First-principles data

[derived from the study of a defect (r²SCAN, against HSE06's band edges), and from the study of self-trapping (r²SCAN, with the carrier's self-interaction removed)] HfTiO₄ (hafnium titanate) (space group P1̄): energy to replace an electron hole with H⁺ = -1.76 eV
[derived from the study of a defect (r²SCAN, against HSE06's band edges), and from the study of self-trapping (r²SCAN, with the carrier's self-interaction removed)] calcite calcium carbonate (space group R3̄c): energy to replace an electron hole with H⁺ = -0.53 eV
[derived from the study of a defect (r²SCAN, against HSE06's band edges), and from the study of self-trapping (r²SCAN, with the carrier's self-interaction removed)] Sr₃TeO₆ (strontium orthotellurate) (space group P2₁/c): energy to replace an electron hole with H⁺ = -0.99 eV